zinc-blende Si0.5Ge0.5, +2% uniaxial strain along [001] | WC | calculated smallest direct gap 1.375 eV
GePd6Sn2 [P-62m] | r2SCAN | Pd–Ge nearest-neighbor distance 2.49 angstrom | Pd–Sn nearest-neighbor distance 2.65 angstrom
As4S3Se2 [C2/c], -3.6% uniaxial strain along [100], other dimensions held | rev-vdW-DF2 | me* 0.53 mₑ
CoPd2Sc3 [P4/mmm] | PBEsol (remark: without LO-TO splitting) | highest-frequency Γ mode without LO–TO splitting 278 1/cm
iridarsenite (iridium diarsenide) | r2SCAN | dimensionless Fröhlich coupling strength for electrons 0.336 | electron polaron stabilization energy 10 meV | electron polaron effective mass 1.3 mₑ | effective longitudinal optical phonon frequency 30 meV
Al2GaSrZn [Imm2] | r2SCAN | optical absorption per unit volume of a small spherical particle in water between 400 and 700 nm 11 μm²/μm³ | optical absorption per unit volume of a small spherical particle in water between 700 and 1350 nm 5.8 μm²/μm³
Zn3FeCr8S16 [R3m], at 600 K | r2SCAN | lattice thermal conductivity 6.8 W/m·K | monoisotopic lattice thermal conductivity 6.9 W/m·K | lattice thermal conductivity including grain-boundary scattering (100 nm grains) 4.1 W/m·K | lattice thermal diffusivity 3.0 mm²/s | constant-volume volumetric heat capacity ρc_v 2.25 MJ/(m³ K) | heat-capacity-weighted anharmonic phonon linewidth as a percentage of frequency 1.5
AlCuZr [P-62m] | r2SCAN | number of electrons in occupied 4d states per Zr atom 3.1 | EF-referenced center of mass of the occupied Zr 4d partial DOS -2.08 eV | number of electrons in occupied 3d states per Cu atom 9.6 | EF-referenced center of mass of the occupied Cu 3d partial DOS -3.85 eV | number of electrons in occupied 3p states per Al atom 2.6 | EF-referenced center of mass of the occupied Al 3p partial DOS -3.07 eV
CuFe5 [Cmmm] | r2SCAN | E_f 0.1 eV atom⁻¹
GaS(0001) on top of BaCl2(001) | r2SCAN+rVV10 | ideal work of separation 0.239 J m-2 | shortest interatomic distance across the interface 3.32 angstrom | interface dipole potential -0.201 eV
TiSTe [P2/m], sheet, 1 layer | rVV10 | DOS within ~0.2 eV of EF 0.317 states/eV per atom
IrPt5Sc6 [Cmmm] | r2SCAN | optical absorption per unit volume of a small spherical particle in water between 400 and 700 nm 31 μm²/μm³ | optical absorption per unit volume of a small spherical particle in water between 700 and 1350 nm 5.3 μm²/μm³